Mn₄GeAs₃ (space group Pmm2) by r²SCAN -> occupation n_4s per As atom 1.8, As 4s-band center vs. EF (occupied states) -11.54 eV, occupation n_4p per As atom 3.9, As 4p-band center vs. EF (occupied states) -3.69 eV
TiVSTe₃ (space group P3m1) by PBEsol+DMFT -> largest screened d-shell local moment in the paramagnetic phase 1.581 Bohr magnetons, largest unscreened (instantaneous) d-shell local moment 2.289 Bohr magnetons, QP mass enhancement 2.636
La₂SnCl₂ (space group P-3m1), 119Sn Mössbauer effect by r²SCAN+rVV10 -> Sn Mössbauer isomer shift with respect to CaSnO₃ or SnO₂ 1.90 mm/s, tin quadrupole splitting Δ 0.11 mm/s, electric field gradient Vzz at Sn -1.37 ×10²¹ V/m², electric field gradient asymmetry η at the tin nucleus 0.00
DyZrSb (space group I4/mmm) by r²SCAN+rVV10 (remark: 4f moments left out) -> logarithmic derivative of the magnetic moment with respect to volume 12.5, bulk modulus 85.0 GPa
Zr₄AuC₂Bi (space group P-6m2) by r²SCAN -> shortest Zr–C bond length 2.32 angstrom, shortest Zr–Au bond length 2.95 angstrom, shortest Zr–Bi bond length 3.13 angstrom
CrPt₉Au₂ (space group P4/mmm) by LDA -> density of electronic states g(E) within roughly 0.4 eV on either side of the Fermi level 1.154 states/eV per atom, spin polarisation in the vicinity of the Fermi level 18.07 %, maximum atom-resolved spin moment 2.151 Bohr magnetons
Ta₃Co₇RuAl (space group P3m1) by PET-OMat-S (machine-learned potential) -> lowest Γ-point phonon frequency excluding acoustic modes (imaginary reported as negative) 29.97 1/cm
barium iron tantalate (Ba₂FeTaO₆) (space group Fm-3m) by r²SCAN+U -> 1D u_rms(Ba) at 298 K 0.071 angstrom, 1D u_rms(Fe) at 298 K 0.066 angstrom, 1D u_rms(Ta) at 298 K 0.052 angstrom, 1D u_rms(O) at 298 K 0.079 angstrom
AgCuSnTe3 (space group P21/m) by OFR2 -> density of electronic states g(E) within roughly 0.4 eV on either side of the Fermi level 0.458 states/eV per atom
CuMn₂O₃ (space group P-1) by r²SCAN+U -> heat of formation -1.65 eV atom⁻¹
SnON (space group C2/m) by r²SCAN+rVV10 -> energy above hull (E_hull) 148 meV per atom, cohesive energy Ec 4.55 eV atom⁻¹, crystallographic density Dx 4.42 g cm⁻³, DFT+SOC formation energy -0.837 eV atom⁻¹
diamond cubic Si (space group Fd-3m), As on Si's site next to Se on Si's site by HSE06 -> association energy (p-type limit, EF = Ev, energy cost of separating the pair) -0.67 eV, association energy (EF = Ev + Eg/2, energy cost of separating the pair) 0.44 eV, association energy (n-type limit, EF = Ec, energy cost of separating the pair) 0.92 eV, association energy (neutral pair from neutral constituents, energy cost of separating the pair) 0.92 eV
PtAlTaO₆ (space group P4₂nm) by r²SCAN shifted to the HSE06 gap -> direct optical absorption onset E_onset at 1 μm⁻¹ 3.18 eV, computed onset energy in excess of the band gap Eg 0.44 eV, direct optical absorption onset E_onset at 10 μm⁻¹ 4.05 eV, direct absorption coefficient at 589 nm 0.00 per μm, ideal solar conversion efficiency of a 0.5 micron thick PV cell without phonon-assisted absorption 2.4 %
CaGa₂Al₂ (space group P4/nmm) by r²SCAN -> crystallographic density Dx 3.86 g cm⁻³
calcium magnesium oxide (CaMgO₂) (space group Pmmn) by r²SCAN -> electric field gradient Vzz at Ca 2.32 ×10²¹ V/m², electric field gradient asymmetry η at the calcium nucleus 0.37, size of the Ca NMR quadrupolar coupling CQ 2.29 MHz, highest zero-field quadrupole resonance frequency of the Ca nuclei 0.483 MHz, electric field gradient Vzz at Mg 1.56 ×10²¹ V/m², electric field gradient asymmetry η at the magnesium nucleus 0.49
CoTl/a-ZrO₂ stack by r²SCAN (remark: a learned potential made the glass; this method failed a lab check: effective work function on HfO₂) -> EWF 4.06 eV